Computed values

| Crystal | Space group | System | Method | Remark | Result |
|---|---|---|---|---|---|
| Co₅CuTi₆ | Cmmm, No. 65 | at the lattice parameters of Co₅CuAl₆ | GGA-PBEsol | - | bulk modulus 286 GPa |
| CsIn₄I₅ | C2/m, No. 12 | - | r2SCAN+rVV10 | - | energy above hull 70 meV/atom; cohesive energy 2.57 eV/atom; density 4.66 g/cm³; formation energy with spin-orbit coupling -0.692 eV/atom |
| Na₂SO₃ | P3̄, No. 147 | - | r²SCAN | - | static dielectric constant 6 |
| Ag2HgGeS4 | Pc | Ag vacancy, site 2a at 0.23 0.32 0.75, in the growth that favours it most | r2SCAN with HSE06 band edges | further charges may be stable | formation energy with Fermi level at valence band top (charge +1) 0.86 eV; formation energy with Fermi level at valence band top (charge -1) 1.10 eV |
| Na₂LiCa₆N₃Se₃ | C2/m, No. 12 | biaxially strained by +1.5% in the (100) plane | r²SCAN | - | longest distance from Na to its first shell of neighbours 2.332 Å; strain normal to the (100) plane -0.794 % |
| RbKNaF₄ | Cmc2₁, No. 36 | - | r²SCAN | - | formation energy -2.5 eV per atom |
| KNa₂AsBr₆ | R3, No. 146 | - | r2SCAN+rVV10 | - | volume 31 Å³ per atom |
| Li₄Ba₂SrCaBi₄ | C2/m, No. 12 | - | r²SCAN | - | theoretical smallest direct gap 0.984 eV |
| AlTa₄S₈ | P6₃/mmc, No. 194 | - | r²SCAN | - | shear modulus 65 GPa; Young's modulus 158 GPa |
| CaAgSi | P6̄m2, No. 187 | - | r²SCAN | - | width of hyperbolic range 0.21 eV; mean interband ε2 from 800 to 2500 nm 13 |
| BiAlBr6 | P-1 | - | r2SCAN shifted to the HSE06 gap + spin-orbit coupling | - | refractive index at 589 nm (at 30° from c) 2.17; refractive index at 589 nm (at 49° from b) 2.22; refractive index at 589 nm (at 31° from a) 2.24 |
| BiOI/GaTe vdW heterojunction | - | - | HSE06 with r2SCAN's spin-orbit shift | - | theoretical lower sheet's gap 2.11 eV; theoretical upper sheet's gap 2.01 eV |
| a-ZrSiO₄ | - | Cuᵢ center, site average | HSE | this method missed its lab check; a learned potential made the glass | vertical level above valence band (charge +2 to +1) 3.47 eV; vertical level below conduction band (charge +2 to +1) 2.09 eV; vertical level above valence band (charge +1 to +2) 0.20 eV; vertical level below conduction band (charge +1 to +2) 5.37 eV; vertical level above valence band (charge 0 to +1) 3.33 eV; vertical level below conduction band (charge 0 to +1) 2.23 eV |
| BaBi₂S₄ | P6̄, No. 174 | - | r2SCAN+rVV10 | - | electron mass (in the ab plane) 8.4 m_e; electron mass (along c) 0.18 m_e |
| K₂Ba₂BiSb | P4̄m2, No. 115 | biaxially strained by -1.5% in the (100) plane | r²SCAN | - | lowest optical phonon at the zone centre (negative if imaginary) 29.49 cm⁻¹; mean electronic relative permittivity 5.795; long-wavelength refractive index (mean over directions) 2.407 |
| K₂N₃Br | P4/mbm, No. 127 | - | mBEEF | doubtful | hole mass (harmonic mean over directions) 2.166 m_e |